First-principles data

## HfZrNbN3 (space group P-6m2), Sn substituting for Hf, 1 in 8
PBEsol results
substitution energy: 5.99 eV

## Pt5Au (space group Cmmm)
MACE-MPA-0 (machine-learned potential) results
lowest q = 0 optical phonon frequency ν_opt (minus sign if imaginary): 82.22 1/cm

## AuCrF6 (space group R-3)
r2SCAN+U and HSE06 results
ε(0): 7.2

## Ge8S3SeTe4 (space group R-3m)
PBEsol results
lowest q = 0 optical phonon frequency ν_opt (minus sign if imaginary): -108.7 1/cm

## La3FeWO6S3 (space group P63/m)
r2SCAN shifted to the HSE06 gap results
n(E ⊥ c) at 589 nm: 2.85
refractive index along the c axis at 589 nm: 4.96

## Ca8IrGa2 (space group C2/m)
r2SCAN results
ε2^inter(0.5 eV): 36
ε2^inter(0.75 eV): 31
ε2^inter(1 eV): 27
ε2^inter(1.25 eV): 19
ε2^inter(1.5 eV): 21
ε2^inter(2 eV): 15

## MgCd3SeTe3 (space group Pmm2)
optPBE-vdW results
remark: without LO-TO splitting
highest Γ-point phonon frequency: 257 1/cm

## SrMnBiF (space group P4/nmm), gap: HSE06
Meep, on r2SCAN with the gap of HSE06 results
reticle-induced offset in best focus between two pitches: 11.9 nm
dense-line contrast of the mask: 93.0 %

## Ag2MnTi2S6 (space group P-31m)
r2SCAN results
effective mass of conduction electrons within the a–b plane: 1.5 m_e
electron effective mass along [001]: 0.97 m_e

## SrNi5Si3 (space group Cmcm)
HSE06 results
computed energy gap: 0.00 eV

## RbBaCrF6 (space group Imma)
r2SCAN+U results
formation energy relative to the convex hull: 54 meV per atom
ρ_calc: 3.98 g/cc

## Li2Zr2N3 (space group R-3m)
r2SCAN+rVV10 results
cell volume per atom: 10.6 Å³ per atom

## Sr2CdGeN (space group P21/m)
PET-OMat-S (machine-learned potential) results
remark: without LO-TO splitting
highest Γ-point phonon frequency: 460 1/cm

## PbS3 (space group P21/m), electrons
HSE06+SOC results
Seebeck coefficient S at T = 900 K and doping concentration 1e+18 cm⁻³: -201 uV/K
Seebeck coefficient S at T = 900 K and doping concentration 1e+19 cm⁻³: -356 uV/K
Seebeck coefficient S at T = 900 K and doping concentration 1e+20 cm⁻³: -188 uV/K
Seebeck coefficient S at T = 900 K and doping concentration 1e+21 cm⁻³: -73 uV/K

## ordered SnTe0.75Se0.25 (space group Cmmm)
r2SCAN+SOC results
remark: The undoped crystal's own electrons and holes change the coefficient by 10 μV/K or more up to 10¹⁹ per cm³ at 300 K, up to 10¹⁹ at 600 K and up to 10²⁰ at 900 K, and the second set's often at heavier doping and lower temperature too. Those values, of which some even have their sign reversed, hang on the overlap, and on giving electrons and holes the same relaxation time. r2SCAN can close a real gap. HSE06 gives these bands no gap
σc/τ (undoped, 300 K): 3.0 ×10¹⁸ per Ω m s
σc/τ (undoped, 600 K): 5.7 ×10¹⁸ per Ω m s
σc/τ (undoped, 900 K): 11 ×10¹⁸ per Ω m s

## L12 Fe3Ga (space group Pm-3m)
r2SCAN results
lowest q = 0 optical phonon frequency ν_opt (minus sign if imaginary): 201.7 1/cm

## C6H16O14 (space group P-1)
GW (G₀W₀@HSE06) results
computed minimum direct band gap: 8.834 eV

## ZrPtAl (space group Pnma)
r2SCAN results
N_4d(EF) of Zr in states/(eV·Zr atom): 0.81
N_5d(EF) of Pt in states/(eV·Pt atom): 0.19
N_3p(EF) of Al in states/(eV·Al atom): 0.32

## CuGeAsSe (space group Pmn21), (011) surface
r2SCAN results
surface energy: 0.52 J m-2

## Ti3Cu5 (space group P4/mmm)
EAM (force field) results
remark: doubtful: it relaxed to a cell whose proportions differ from the given one's by over 8%; without LO-TO splitting
highest Γ-point phonon frequency: 258 1/cm

## MgSeO3 (space group Pnma)
r2SCAN results
enthalpy of formation: -1.75 eV/atom
measured: MgSeO3 (phase not stated): formation enthalpy = -899.75 kJ/mol (298 K)

## SrMg2O3 (space group Immm)
HSE06 results
computed energy gap: 5.03 eV

## C10H10N5O6V (space group P-1)
r2SCAN+SOC results
r²SCAN energy gap with spin-orbit interaction: 2.79 eV

## PbHgPaBr6 (space group P-31c)
r2SCAN+rVV10 results
mean Bader charge on lead atoms: 1.22 e
mean Bader charge on mercury atoms: 0.02 e
mean Bader charge on protactinium atoms: 2.31 e
mean Bader charge on bromine atoms: -0.59 e